DFT results

r2SCAN run on orthorhombic GaZn3Cu (Cmcm) finished: permittivity at 633 nm (ε1) = -14, permittivity at 633 nm (ε2) = 37
HSE06+D3(BJ) run on trigonal Ti2Hf2SSe7 (P3m1), neutral antisite Ti on the Hf sublattice (next to 3 S and 3 Se), supercell size: 36 atoms, reference: pure elements (remark: doubtful: it includes the strain energy of another functional's geometry) finished: formation energy = 1.04 eV
r2SCAN run on orthorhombic Ag2H2P2O7 (Fddd) finished: theoretical band gap = 2.60 eV
r2SCAN run on tetragonal AlPd2MgLa (I-4m2) finished: nearest neighbours (Mg–Pd) = 2.61 Å, nearest neighbours (Pd–Al) = 2.61 Å, nearest neighbours (La–Pd) = 3.27 Å
rVV10 run on monoclinic CdAgI3 (C2/m) finished: lattice constant a = 18.55 Å, lattice constant b = 4.470 Å, lattice constant c = 8.741 Å, density = 5.590 g/cm³, mean distance to the nearest neighbour = 2.874 Å, β of the conventional cell = 99.73 °
LAK run on Heusler HfPd2Al (Fm-3m) finished: theoretical band gap = 0.00 eV [experiment: band gap = 0 eV (L2_1, a metal, no gap)]
MS-B86bl run on orthorhombic AlCo2La2 (Immm) finished: volume = 20.3 Å³ per atom
r2SCAN with HSE06 band edges run on monoclinic CaGeSiO5 (C2/c), substitutional Al impurity at the Ge site (remark: further charges may be stable) finished: transition level above valence band (0/-1) = 1.85 eV, transition level below conduction band (0/-1) = 3.87 eV
r2SCAN run on Sc3Zn2Al4 (C2/m) finished: formation energy = -0.49 eV per atom
r2SCAN run on Ca2Au3P (Pmm2) finished: interband ε2 (0.5 eV) = 9.4, interband ε2 (0.75 eV) = 11, interband ε2 (1 eV) = 9.3, interband ε2 (1.25 eV) = 14, interband ε2 (1.5 eV) = 19, interband ε2 (2 eV) = 6.2
HSE06 run on orthorhombic gallium(II) oxide (Pbca) finished: bulk modulus in HSE06 = 87 GPa, shear modulus in HSE06 = 50 GPa, Young's modulus in HSE06 = 125 GPa
LDA run on monoclinic Cs8AsPI2 (C2/m) finished: elastic Debye temperature = 85.36 K
r2SCAN run on orthorhombic BiSn3Ta12 (Pmmm) finished: volume = 18.7 Å³ per atom
r2SCAN+rVV10 run on tetragonal BiNaGeCl6 (P4_2nm) finished: theoretical band gap = 3.03 eV
r2SCAN+U run on CrSnF4 (I41md) finished: net magnetic moment = 0.67 μB per atom
r2SCAN run on cubic Ir4CrV3Hf8 (Pm-3m) finished: formation energy = -0.61 eV per atom
r2SCAN+rVV10 with HSE06 band edges run on Ac3Si2S8I (C2/c), N on S's site, site 8f at 0.15 0.1 0.85, in the growth that favours it most (remark: further charges may be stable) finished: formation energy with Fermi level in mid gap = 1.75 eV
r2SCAN+rVV10 run on monoclinic Hf2KS4 (P2/m) finished: permittivity at 633 nm (ε1) = 4.4, permittivity at 633 nm (ε2) = 0.17
PBEsol run on trigonal Al3InP4 (P3m1) (remark: without LO-TO splitting) finished: highest zone-center phonon frequency = 451 cm⁻¹
r2SCAN run on tetragonal AlZn3Au4Sr2 (P-4m2) finished: quadrupole coupling size (Al) = 0.440 MHz, highest NQR line (Al) = 0.132 MHz
r2SCAN+rVV10 run on cubic caesium potassium antimonide, self-trapped electron polaron (remark: no self-trapped carrier was found) finished: trapping energy = 0.00 eV
r2SCAN run on LaHfPt (P4/nmm) finished: electrons per atom (filled shells, Pt 5d) = 8.7, band centre from the Fermi level (filled shells, Pt 5d) = -4.06 eV
r2SCAN+rVV10 run on monoclinic Ag2K3CsAs2 (Pm) finished: distance to the next valence band = 0.10 eV
HSE06 run on orthorhombic ZnCuPt2 (Cmmm) finished: density of states within about 0.2 eV of the Fermi level = 0.246 states/eV per atom, mean Fermi velocity = 10.49 10⁵ m/s
r2SCAN+rVV10 shifted to the HSE06 gap run on triclinic C34H30N4O12 (P-1) finished: refractive index at long wavelengths = 1.88, electronic permittivity = 3.55, refractive index at 589 nm = 2.02, birefringence at long wavelengths = 0.594, birefringence at 589 nm = 0.778, onset of direct absorption at 1 per μm = 2.53 eV
r2SCAN+U run on rhombohedral IrFeTl2O6 (R-3) finished: largest spin moment within a sphere = 3.96 μB
r2SCAN run on orthorhombic Ti2Mn2Sr3BaO12 (Pmmm) finished: largest atomic moment = 2.43 μB, magnetisation = 0.00 T, lead of parallel spins over the best other order = -53.8 meV per magnetic atom
r2SCAN+U run on triclinic MnAg2NaCl6 (P1) finished: formation energy = -1.18 eV per atom
HSE06 run on PtSe2 (R-3m) finished: theoretical least direct gap = 1.10 eV, theoretical band gap with spin-orbit coupling = 0.44 eV, theoretical least direct gap with spin-orbit coupling = 1.10 eV [experiment: PtSe2 (1T, P-3m1): band gap = 0.62 eV (film, bilayer, scanning tunneling spectroscopy)]
r2SCAN+rVV10 run on tetragonal CoCaP (P4/nmm) finished: magnetisation = 0.11 T, spin polarisation at Fermi level = 34 %
SOGGA run on hexagonal ScYLa2O6 (P-6m2) finished: mean electron effective mass = 0.52 electron masses
r2SCAN+U+rVV10 run on monoclinic Fe2KBr8 (C2/m) finished: field gradient Vzz (K) = -1.34 ×10²¹ V/m², field gradient's asymmetry (K) = 0.08, quadrupole coupling size (K) = 1.96 MHz, highest NQR line (K) = 0.981 MHz, field gradient Vzz (Fe) = 4.69 ×10²¹ V/m², field gradient's asymmetry (Fe) = 0.14